| Crystal | Space group | Functional | PbClI–SnClI mixing energy (C2/m endmembers as reference) [meV per atom] |
|---|---|---|---|
| SnPb3Cl4I4 | P1 | LDA | 0.212 |